Simulation summary

| Compound | Symmetry | System | Theory | Remark | Result |
|---|---|---|---|---|---|
| TaP4S4Cl5 | #2 | - | r2SCAN+rVV10 | - | effective mass mn* for electrons 16° away from the a axis 17 m0; electron effective mass at 20° from the normal to the ac plane 28 m0; me* at 20° from c 38 m0 |
| K2ZnO2 | #139 | - | LDA | - | Debye temperature derived from elastic moduli 290.1 K |
| Sn2Ge3C | #8 | - | GAM | - | average volume per atom 23.9 Å3/atom |
| La4Cu4O4SeS3 | #99 | - | r²SCAN | - | K/G 2.06; longitudinal wave velocity 4.78 km/s; transverse wave speed cT 2.59 km/s; Debye velocity 2.89 km/s; Debye temperature TD 334 K; minimum lattice contribution to the thermal conductivity 0.83 W/mK |
| CdF2(111) with a Bi2O2Te(101) overlayer | - | - | r2SCAN+rVV10 | - | interface separation energy 0.40 J/m^2; shortest interatomic distance across the interface 2.73 Å; interface dipole (ID) -0.84 eV |
| HfIrIn | #189 | (10-10) surface plane, 22.1 Å film | HSE06 | - | WF 4.22 eV |
| In6GaPAs6 | #8 | S substitutional on As (S_As) (site 2 of 6), 1 in 18 | r2SCAN+D3(BJ) | doubtful: it includes the strain energy of another functional's geometry | substitutional energy -0.25 eV |
| Ba2SrZn | P4mm | - | GGA-PBEsol | - | C13 7.12 GPa; C33 21.60 GPa; C44 10.20 GPa; free-carrier plasma energy averaged over all directions 3.170 eV; in-plane Drude plasma frequency 3.281 eV; intraband plasma energy for polarisation parallel to the c axis 2.935 eV |
| rhodium diarsenide | #14 | - | r²SCAN | - | Tr(ε∞)/3 24.72 |
| MgZr6Zn23 | #225 | - | r²SCAN | - | Zr 4d partial density of states at the Fermi level per eV per Zr atom 0.76; Zn 3d partial density of states at the Fermi level per eV per Zn atom 0.008 |
| K2SnAs2S6 | P-3 | - | r2SCAN+rVV10 and r2SCAN | - | wavenumber ν̃ of the most intense IR line 337 cm^-1; intensity of the strongest IR band 1016 km/mol; sum of IR intensities 3126 km/mol; frequency of the highest polar LO mode 405 cm^-1 |
| Na4Sr2GeP4 | Cc | - | r2SCAN+rVV10 | - | hole effective mass at 12° from the normal to the ab plane 0.45 m0; hole effective mass mh* at 12° from [100] 1.8 m0; b-axis hole effective mass 2.1 m0 |